PET-OMATPES (a learned potential that was trained on r²SCAN), at its own relaxed structure and not DFT's gives ReCl$_3$ (No. 166) a unit cell volume (hexagonal axes) of 1960 Å³ and a number of atoms in the cell of 72. rev-vdW-DF2 predicts that SnGeI$_4$ (No. 25) has a unit cell volume of 233.6 Å³, a number of formula units Z of 1 and a volume per atom of 38.93 Å³. r²SCAN+rVV10 predicts that RbNaZn2Sb2 (P-3m1, No. 164) has a unit cell volume of 172.3 Å³ and a number of formula units Z of 1. r2SCAN gives Mn$_{13}$Ge$_2$ (No. 2) a unit cell volume of 222.0 Å³ and a number of atoms in the cell of 15. r2SCAN gives Ga$_4$Zn$_2$Ir$_8$MgLi (No. 139) a unit cell volume (32 atoms) of 435.6 Å³. PBE predicts that theta-TaN (No. 187) has a unit cell volume (2 atoms) of 21.60 Å³ and a volume per atom of 10.80 Å³. r2SCAN gives CsCl-type AlRu a unit cell volume of 26.52 Å³, a number of formula units Z of 1 and a volume per atom of 13.26 Å³. PET-OMat-S (machine-learned potential) gives Al$_2$GaAs$_3$ (No. 156) a unit cell volume of 141.8 Å³, a number of atoms in the cell of 6 and a volume per atom of 23.63 Å³. PBEsol predicts that rock-salt SnS has a unit cell volume (8 atoms) of 188.3 Å³ and a volume per atom of 23.53 Å³. PBEsol gives Ag2As2S3TeSe2 (Cm) a unit cell volume of 457.9 Å³ and a number of atoms in the cell of 20. r²SCAN+rVV10 predicts that V2SSeTe2 (P3m1) has a unit cell volume of 136.5 Å³ and a number of atoms in the cell of 6. r2SCAN gives Zn$_2$Pt$_4$La (No. 139) a unit cell volume of 243.6 Å³, a number of atoms in the cell of 14 and a volume per atom of 17.40 Å³. optB88-vdW gives CaNaP (No. 189) a unit cell volume (Z = 3) of 204.4 Å³ and a volume per atom of 22.71 Å³. BEEF-vdW predicts that Ba$_4$N$_2$BrI (No. 166) has a unit cell volume (hexagonal axes) of 757.7 Å³ and a number of atoms in the cell of 24. N12 gives Ga$_2$InAuLa (No. 44) a unit cell volume of 215.7 Å³ and a number of formula units Z of 2. r2SCAN gives Cd2Sn2AsP3 (C2) a unit cell volume (16 atoms) of 419.1 Å³.